Crystal & Symmetry & Method & Absorption cross section per unit volume of a small sphere in water from 400 to 700 nm [μm²/μm³] & Absorption cross section per unit volume of a small sphere in water from 700 to 1350 nm [μm²/μm³] \\
\hline
ScIrSi3 & I4mm & r2SCAN & 11 & 3.7 \\
CuZnP & C2, monoclinic & r2SCAN & 5.7 & 0.71 \\
Co4GaAl3 & Pmmm & r2SCAN & 18 & 6.0 \\
Hf2Ni2Ag & P4/mbm, tetragonal & r2SCAN & 15 & 6.8 \\
Pd8Bi2P & Immm & r2SCAN & 19 & 5.1 \\
Mg2Ir2Al & P4/mbm, tetragonal & r2SCAN & 16 & 4.2 \\
WNi2Si3 & Pmc21, orthorhombic & r2SCAN & 10 & 5.3 \\
ZrPdPt4 & C2/m, monoclinic & r2SCAN & 15 & 3.4 \\
CaNi4Sb12 & Im-3, cubic & r2SCAN & 12 & 4.5 \\
Au2BiP2 & Cmcm & r2SCAN & 20 & 6.2 \\
V4Ru5Zn & P4/mmm, tetragonal & r2SCAN & 6.6 & 2.7 \\
Ba3RhPt6B2 & R-3m & r2SCAN & 18 & 5.0 \\
Y2NiPtGa4 & Amm2, orthorhombic & r2SCAN & 15 & 5.4 \\
MgAgSb & Pnma, orthorhombic & r2SCAN & 7.7 & 1.4 \\
Zn2InGa2 & I4/mmm, tetragonal & r2SCAN & 4.5 & 1.6 \\
Sr2Pt6Ge3 & P-62m, hexagonal & r2SCAN & 15 & 6.5 \\